1. MnCuAl2 in P4/mmm: PBEsol+DMFT at 600 K with a fixed double counting magnetic ions' share of the states at the poorer edge of the gap by DMFT, taken as 0 if there is no gap or a wide band sets it 0.00 %, mean lasting moment of the Mn atoms by DMFT 2.51 μB
2. Sc3MnC4 in Immm, double counting: fixed, bands: pbesol, kelvin: 600: PBEsol+DMFT at 600 K with a fixed double counting magnetic ions' share of the states at the poorer edge of the gap by DMFT, taken as 0 if there is no gap or a wide band sets it 0.00 %
3. rhenium manganese carbide ReMnC in P6_3mc, double counting: fixed, bands: r2scan, kelvin: 600: r2SCAN+DMFT at 600 K with a fixed double counting magnetic ions' share of the states at the poorer edge of the gap by DMFT, taken as 0 if there is no gap or a wide band sets it 0.00 %
4. Nb4VTe4 in P2/m, double counting: fixed, bands: r2scan, kelvin: 600: r2SCAN+DMFT at 600 K with a fixed double counting magnetic ions' share of the states at the poorer edge of the gap by DMFT, taken as 0 if there is no gap or a wide band sets it 0.00 %
5. barium manganese ruthenium oxide Ba3Mn2RuO9 in C2/m, double counting: following, bands: pbesol, kelvin: 600: PBEsol+DMFT at 600 K magnetic ions' share of the states at the poorer edge of the gap by DMFT, taken as 0 if there is no gap or a wide band sets it 0.00 %
6. Ta-Co-Zn compound TaCo6Zn in Fm-3m, double counting: fixed, bands: r2scan, kelvin: 600: r2SCAN+DMFT at 600 K with a fixed double counting magnetic ions' share of the states at the poorer edge of the gap by DMFT, taken as 0 if there is no gap or a wide band sets it 0.00 %
7. rubidium titanium telluride RbTiTe2 in C2/c: PBEsol+DMFT at 600 K with a fixed double counting magnetic ions' share of the states at the poorer edge of the gap by DMFT, taken as 0 if there is no gap or a wide band sets it 0.00 %
8. double perovskite LiLa2MoO6, j: 0.0, double counting: following, bands: pbesol, kelvin: 600: PBEsol+DMFT at 600 K with J = 0 eV magnetic ions' share of the states at the poorer edge of the gap by DMFT, taken as 0 if there is no gap or a wide band sets it 0.00 %
9. copper ruthenium oxide Cu3Ru4O12 in Im-3, double counting: fixed, bands: pbesol, kelvin: 600: PBEsol+DMFT at 600 K with a fixed double counting magnetic ions' share of the states at the poorer edge of the gap by DMFT, taken as 0 if there is no gap or a wide band sets it 0.00 %
10. cobalt palladium telluride CoPd5Te in P4/mmm, double counting: fixed, bands: pbesol, kelvin: 600: PBEsol+DMFT at 600 K with a fixed double counting magnetic ions' share of the states at the poorer edge of the gap by DMFT, taken as 0 if there is no gap or a wide band sets it 0.00 %
11. Ti2Si2O7 in Fdd2, u: 5.7, double counting: following, bands: r2scan, kelvin: 600: r2SCAN+DMFT at 600 K with U = 5.7 eV magnetic ions' share of the states at the poorer edge of the gap by DMFT, taken as 0 if there is no gap or a wide band sets it 92 %
12. barium iridium oxide Ba3IrO5 in Immm: PBEsol+DMFT at 600 K magnetic ions' share of the states at the poorer edge of the gap by DMFT, taken as 0 if there is no gap or a wide band sets it 0.00 %
13. Dy4CoCd in F-43m, double counting: fixed, bands: r2scan, kelvin: 600: r2SCAN+DMFT at 600 K with a fixed double counting (remark: 4f levels left out) magnetic ions' share of the states at the poorer edge of the gap by DMFT, taken as 0 if there is no gap or a wide band sets it 0.00 %
14. HfTi2C2 in R-3m: r2SCAN+DMFT at 600 K with a fixed double counting magnetic ions' share of the states at the poorer edge of the gap by DMFT, taken as 0 if there is no gap or a wide band sets it 0.00 %
15. Nd-Fe-Ga compound NdFe6Ga6 in Immm: PBEsol+DMFT at 600 K with a fixed double counting (remark: 4f levels left out; 4f moments left out) magnetic ions' share of the states at the poorer edge of the gap by DMFT, taken as 0 if there is no gap or a wide band sets it 0.00 %, mean lasting moment of the Fe atoms by DMFT 1.60 μB
16. manganese ruthenium phosphide Mn2RuP3 in Pnma, double counting: fixed, bands: r2scan, kelvin: 600: r2SCAN+DMFT at 600 K with a fixed double counting magnetic ions' share of the states at the poorer edge of the gap by DMFT, taken as 0 if there is no gap or a wide band sets it 0.00 %